First-principles data

formula & symmetry & method & result \\
\hline
Cu2SiTe3 & Cm & r²SCAN & unit-cell volume (Z = 2) 312.4 Å³ \\
WC-type TaC & - & PET-OMat-S (machine-learned potential) & unit-cell volume 23.22 Å³; number of atoms in the cell 2 \\